Simulation summary

compound & symmetry & functional & result & measured \\
\hline
C11H8Cl4N3ORe & P-1 & r2SCAN+rVV10 & distance to the convex hull 297 meV atom⁻¹; cohesive energy (E_coh) 4.98 eV/atom; density ρ 2.50 g/cm^3; formation enthalpy with spin-orbit coupling -0.191 eV/atom & - \\
As1 Mn2 N2 Sr1 & P1̄, #2 & DFT-r2SCAN & distance to the convex hull 215 meV atom⁻¹; cohesive energy (E_coh) 4.06 eV/atom; density ρ 4.39 g/cm^3 & - \\
Cl1 Np1 O4 P1 & C2/m, #12 & DFT-r2SCAN & distance to the convex hull 0.0 meV atom⁻¹; cohesive energy (E_coh) 5.75 eV/atom; density ρ 5.80 g/cm^3; formation enthalpy with spin-orbit coupling -2.830 eV/atom & - \\
F6 K1 Li1 Mn2 & R3, #146 & r2SCAN+U & distance to the convex hull 60 meV atom⁻¹; density ρ 3.38 g/cm^3 & - \\
Ba2PaBr8 & C2/m & r2SCAN+rVV10 & distance to the convex hull 107 meV atom⁻¹; cohesive energy (E_coh) 4.16 eV/atom; density ρ 4.33 g/cm^3; formation enthalpy with spin-orbit coupling -2.051 eV/atom & - \\
Cr1 O5 V1 & Pnma, #62 & r2SCAN+U & distance to the convex hull 90 meV atom⁻¹; density ρ 3.28 g/cm^3 & - \\
fergusonite yttrium orthoniobate & C2/c, #15 & DFT-r2SCAN & distance to the convex hull 0.0 meV atom⁻¹; cohesive energy (E_coh) 7.12 eV/atom; density ρ 5.53 g/cm^3 & density 5.52 g/cm³ \\
C₆H₁₀Cl₂CuN₁₄ & P2₁/c, #14 & r2SCAN+rVV10 & distance to the convex hull 397 meV atom⁻¹; cohesive energy (E_coh) 4.26 eV/atom; density ρ 1.94 g/cm^3 & - \\
Ag2 Al1 Ca1 F8 & P2/m, #10 & DFT-r2SCAN & distance to the convex hull 66 meV atom⁻¹; cohesive energy (E_coh) 4.36 eV/atom; density ρ 4.29 g/cm^3 & - \\
Cl6 H8 N2 Ru1 & Fm3̄m, #225 & r2SCAN+rVV10 & distance to the convex hull 0.0 meV atom⁻¹; cohesive energy (E_coh) 3.28 eV/atom; density ρ 2.54 g/cm^3 & - \\
LiFe(SeO3)2 & I-42d & r2SCAN+U & distance to the convex hull 0.0 meV atom⁻¹; density ρ 3.68 g/cm^3 & - \\
Cl5 Ge1 K1 Sr1 & C2/c, #15 & r2SCAN+rVV10 & distance to the convex hull 102 meV atom⁻¹; cohesive energy (E_coh) 3.65 eV/atom; density ρ 2.53 g/cm^3 & - \\
Ba1 Mn2 O8 P2 & I4₁/acd, #142 & r2SCAN+U & distance to the convex hull 0.0 meV atom⁻¹; density ρ 4.56 g/cm^3 & - \\
Na2 O3 Ru1 & C2/m, #12 & DFT-r2SCAN & distance to the convex hull 0.0 meV atom⁻¹; cohesive energy (E_coh) 4.36 eV/atom; density ρ 4.86 g/cm^3 & - \\
Mg1 O2 Zn1 & P3m1, #156 & DFT-r2SCAN & distance to the convex hull 89 meV atom⁻¹; cohesive energy (E_coh) 4.43 eV/atom; density ρ 4.73 g/cm^3 & - \\
CsMnInCl4 & P21/m & r2SCAN+U+rVV10 & distance to the convex hull 65 meV atom⁻¹; density ρ 3.46 g/cm^3 & - \\